Within r²SCAN, Ba2PF [P4/nmm] is found to have a net spin moment of 0.00 Bohr magnetons per atom.

Within r²SCAN, AsPScZr [No. 123] is found to have a bulk modulus B_0 of 117 GPa.

Within r²SCAN, BiInTi6 [No. 200] is found to have an unsigned on-site spin magnetic moment (Ti, w/ SOC) of 0.79 μB and a net spin magnetisation including spin-orbit coupling of 6.76 μB per formula unit.

Within r²SCAN with HSE06 band edges, Hg on Zn's site in Hg2ZnS3 [Cmc21] (in the growth that favours it most) (remark: further charges may be stable) is found to have a defect formation energy of the +2 charge state for E_F at the valence band edge of 0.04 eV and a defect formation energy of the 0 charge state for E_F at the valence band edge of 0.22 eV.

Within r²SCAN, Cu2Ge2Zn [No. 156] is found to have a calculated VBM–CBM gap of 0.00 eV.

Within r²SCAN, NiCu2Au4 [I4/mmm] is found to have a bare Drude plasma energy of 5.57 eV, a lowest unscreened intraband plasma energy over electric-field directions of 5.29 eV, a plasmonic FOM (−Re ε/Im ε) at 633 nm of 0.40, a solar absorptance at zero transmittance of 33 %, a VLT (10 nm film) of 24 % and a hyperbolic spectral bandwidth Δ(ħω) of 0.00 eV.

CaNi2Fe(PO4)3 [Imma] was studied in r²SCAN+U, where its largest phonon frequency in the Brillouin zone equals 1175 cm^-1, its maximum longitudinal phonon frequency at the Gamma point equals 1167 cm^-1, its mean vibrational frequency equals 474 cm^-1, its Θ_D from the first moment of the phonon DOS equals 910 K, its largest phonon band gap equals 182 cm^-1 and its zero-point energy correction equals 88.2 meV/atom.

Within r²SCAN, KN4Ti3 [No. 156] is found to have a ΔE_f of -1.51 eV atom⁻¹.

Within r²SCAN, a (010) slab of Si4Y5 [No. 14] (top layer 3 Y, then Y) is found to have a mean of the two principal surface stresses (tension positive) of 0.7 N/m.

Within r²SCAN, Al2CoFeMn2 [No. 139] is found to have a cell volume per atom of 12.9 A^3/atom.

Within r²SCAN+rVV10 with HSE06 band edges, Li on Cd's site in HgCdTe2 [P-4m2] (in the growth that favours it most) is found to have a defect formation energy E^f for a mid-gap Fermi level of 0.30 eV.

beta1-AlCu3 (under biaxial strain of +1% in the (111) plane) was studied in LDA (remark: without LO-TO splitting), where its highest-frequency Γ mode without LO–TO splitting equals 330 cm^-1.